With r2SCAN+rVV10 with HSE06 band edges, we obtain for Cd on In's site in AgCd2InS4 (I-42m) (in the growth that favours it most) a defect formation energy of the +1 charge state for EF at the valence band edge of 1.73 eV, a defect formation energy of the 0 charge state for EF at the valence band edge of 1.37 eV and a defect formation energy of the -1 charge state for EF at the valence band edge of 1.50 eV.
Calculations on hole transport in tetragonal germanium disulphide (GeS2) (P4_2/nmc) with r2SCAN with spin–orbit coupling yield a thermopower at 900 K for a doping level of 1e+18 cm⁻³ of 791 μV/K, a thermopower at 900 K for a doping level of 1e+19 cm⁻³ of 594 μV/K, a thermopower at 900 K for a doping level of 1e+20 cm⁻³ of 395 μV/K and a thermopower at 900 K for a doping level of 1e+21 cm⁻³ of 198 μV/K.
Calculations on rhombohedral SrNi2Ir (R3m) with r²SCAN yield a Sr-4d N(EF) per eV per Sr atom of 0.065, a Ni-3d N(EF) per eV per Ni atom of 0.82 and an Ir-5d N(EF) per eV per Ir atom of 0.96.
With r²SCAN, we obtain for monoclinic La2AgP2O (C2/m) a mean La on-site force constant of 134 N/m, a mean Ag on-site force constant of 92 N/m, a mean P on-site force constant of 123 N/m and a mean O on-site force constant of 105 N/m.
With r2SCAN+rVV10 with HSE06 band edges, we obtain for Li_{Mg} in struvite (NH4MgPO4·6H2O) (in equilibrium with the phases into which the crystal would decompose) (remark: further charges may be stable) a defect formation energy E^f for a mid-gap Fermi level of 0.87 eV.
Calculations on Ba2Ca3Ag4 (P21/c) with r²SCAN yield a ΔEf of -0.3 eV per atom.
Calculations on interstitial Au in amorphous HfO2 (mean over sites) with HSE (remark: this method failed its lab check; a learned potential made the glass) yield a (3+/2+) defect level above the top of the valence band of 1.70 eV, a (3+/2+) defect level below the bottom of the conduction band of 3.96 eV, a (2+/+) defect level above the top of the valence band of 1.22 eV, a (2+/+) defect level below the bottom of the conduction band of 4.44 eV, a (+/0) defect level above the top of the valence band of 3.82 eV and a (+/0) defect level below the bottom of the conduction band of 1.83 eV.
Calculations on Bi_{In} in monoclinic Bi3InSn2Se8 (C2/m) (in the growth that favours it most) with r2SCAN+rVV10 with HSE06 band edges (remark: further charges may be stable) yield a defect formation energy E^f for a mid-gap Fermi level of 0.09 eV.